Computed values

formula; symmetry; theory; remark; result
LuNi3B2; Cmmm; r²SCAN; -; magnetic moment 0.00 μB per formula unit
La2Se3O9; Pnma; r²SCAN; -; total spin moment 0.00 μB/formula unit
GaFeMn; Pnma; r²SCAN; -; total magnetic moment per formula unit 5.74 μB
Au2SrBa4; Ima2; r²SCAN; -; net magnetic moment 0.47 μB per formula unit
NaAsTe; R-3; r²SCAN; -; net moment 0.00 μB per formula unit
TlCrGeS4; P2/m; r²SCAN; -; magnetic moment 0.00 μB per formula unit
CoBe3KF9; P-6c2; r²SCAN; another spin order may be lower; magnetic moment per formula unit 3.00 μB
Cr3Mn2RbS8; Cm; GGA-PBEsol; another spin order may be lower; net moment 13.75 μB/formula unit